First-principles data

According to DFT (r2SCAN), Sr2Rh5Cu12 in R-3m, No. 166 has a shortest Rh–Cu distance of 2.50 Å, a dNN(Rh–Rh) of 2.51 Å and a shortest Sr–Rh distance of 3.11 Å.
According to r2SCAN+rVV10, NbOIBr in C2, No. 5 has a shortest Nb–O distance of 1.83 Å, a shortest Nb–Br distance of 2.59 Å and a shortest Nb–I distance of 2.88 Å.
According to DFT (r2SCAN), Sr2MnTe2F2 in P-4m2 has a shortest Sr–F distance of 2.51 Å and a shortest Mn–Te distance of 2.72 Å.
At the DFT (r2SCAN) level, Zr2Ni3Al9 in C2/c, No. 15 shows a shortest Ni–Al distance of 2.40 Å and a shortest Zr–Al distance of 2.87 Å.
At the r2SCAN+rVV10 level, CsReCl6 in C2/c, No. 15 shows a shortest Re–Cl distance of 2.32 Å and a shortest Cs–Cl distance of 3.51 Å.
According to DFT (r2SCAN), La4Rh2Sn in Cc has a shortest La–Rh distance of 2.66 Å and a shortest Rh–Sn distance of 2.84 Å.
According to DFT (r2SCAN), Mg3Au4Zn4 in Immm, No. 71 has a shortest Au–Zn distance of 2.61 Å and a shortest Mg–Au distance of 2.74 Å.
According to r2SCAN+rVV10, CuSH in P21, No. 4 has a shortest H–S distance of 1.36 Å and a shortest Cu–S distance of 2.19 Å.
At the DFT (r2SCAN) level, Co13Ir2 in P-1, No. 2 shows a dNN(Co–Co) of 2.45 Å and a shortest Co–Ir distance of 2.52 Å.
According to r2SCAN+rVV10, ammineite (Cu(NH3)2Cl2) has a shortest N–H distance of 1.02 Å, a shortest Cu–N distance of 1.96 Å and a shortest Cu–Cl distance of 2.36 Å.
At the DFT (r2SCAN) level, LiCa2CoH6 in Fm-3m, No. 225 shows a shortest Co–H distance of 1.71 Å, a shortest Li–H distance of 1.86 Å and a shortest Ca–H distance of 2.53 Å.
According to r2SCAN+U+rVV10, RbMnICl2 in P21/m, No. 11 has a shortest Mn–Cl distance of 2.32 Å, a shortest Mn–I distance of 2.72 Å and a shortest Rb–Cl distance of 3.21 Å.